Within rVV10, SiS [Cmc21] (+1% biaxial strain in the (010) plane) is found to have a longest S–X distance (X = first-shell neighbor) of 2.187 Å and a strain perpendicular to the (010) plane of -0.992 %.
Within DFT-LDA, tetragonal Ga$_{2}$SiTe [I$\bar{4}$2d, no. 122] is found to have a directional harmonic mean hole mass ⟨1/m$_{h}$*⟩⁻¹ of 0.118 m_e.
Within r2SCAN meta-GGA, tetragonal Sc$_{2}$HfAs$_{3}$ (scandium hafnium arsenide) [I4/mmm, no. 139] is found to have a worst-axis ρ$_{0λ}$ of 20.2 ×10⁻¹⁶ Ω m².
Within r2SCAN meta-GGA, monoclinic Li$_{3}$Co$_{3}$Ti$_{6}$O$_{16}$ (lithium cobalt titanium oxide) [P2$_{1}$, no. 4] is found to have a G-modulus of 65 GPa and an elastic modulus of 169 GPa.
Within HSE06 hybrid DFT, the (10-10) surface of Ca2MgS3 [P-3m1] (10.1 Å film) is found to have a calculated minimum direct band gap of 2.837 eV.
Within r2SCAN meta-GGA, rhombohedral Ti$_{3}$Nb$_{3}$Ir$_{2}$ intermetallic [R32, no. 155] is found to have a real part of the dielectric constant at a wavelength of 633 nm of -5.8 and a dielectric loss factor ε″ at 633 nm wavelength of 35.
Within r2SCAN meta-GGA, Ba3Ni2Sn7 [Cmmm] is found to have an ε″ (interband, 3 eV) of 12 and an ε″ (interband, 5 eV) of 5.5.
Within r2SCAN meta-GGA, tetragonal La$_{2}$FeZnN (lanthanum iron zinc nitride) [P4/mmm, no. 123] is found to have a worst-axis ρ$_{0λ}$ of 31.6 ×10⁻¹⁶ Ω m².
tetragonal NaBaAs (sodium barium arsenide) [P4/nmm, no. 129] was studied in r2SCAN meta-GGA, where its directional harmonic mean hole mass ⟨1/m$_{h}$*⟩⁻¹ equals 0.376 m_e.
Within r2SCAN+rVV10 with HSE06 band edges, H$_{i}$ in tetragonal Al$_{2}$BiSb (aluminum bismuth antimonide) [I$\bar{4}$2d, no. 122] (in the growth regime where the defect forms most readily) is found to have a formation energy ΔE$_{f}$ with the Fermi level at the center of the bandgap of 1.38 eV.
Within r2SCAN+rVV10, In(101) on HfN(001) (rock salt structure) is found to have an ideal work of separation (W$_{sep}$) of 1.67 J/m2, an adhesion work (no more than twice the surface energy of the metal) of 1.03 J/m2, an equilibrium contact angle of 0 ° and an interface distance d$_{int}$ of 2.76 Å.
Within r2SCAN+rVV10 shifted to the HSE06 gap, monoclinic PtO$_{2}$(O$_{2}$) [C2/m, no. 12] is found to have a RI (long-wavelength limit) of 2.14, a high-frequency relative permittivity of 4.58, a n(589 nm) of 2.23, a Δn (long-wavelength limit) of 0.311, a birefringence (λ = 589 nm) of 0.371 and an Abbe coefficient of 16.
Within r2SCAN with HSE06 band edges, the V$_{3}$Pd/c-BN(110) interface (remark: this method failed its lab check) is found to have an n-type SBH of 3.26 eV and a p-type SBH of 2.52 eV.
tetragonal CaAgCl$_{4}$ (calcium silver chloride) [I4$_{1}$md, no. 109] was studied in r2SCAN+rVV10, where its mean net atomic charge of Ag from Bader analysis equals 0.87 e, its mean net atomic charge of Ca from Bader analysis equals 1.61 e and its mean net atomic charge of Cl from Bader analysis equals -0.62 e.
Within r2SCANh, kesterite copper magnesium tin selenide is found to have a V/N of 23.9 Å3/atom.
Within r2SCAN+rVV10, monoclinic Lu$_{3}$CuS$_{5}$ (lutetium copper sulfide) [P2/m, no. 10] is found to have a V/N of 21.7 Å3/atom.